DFT results

tetragonal Ga4 La1 Pd8 [I4/mmm] by r²SCAN -> mean interband ε″ (800–2500 nm) 40
tetragonal Mn3 Si4 [I4/mmm] by r²SCAN -> bulk modulus K 232 GPa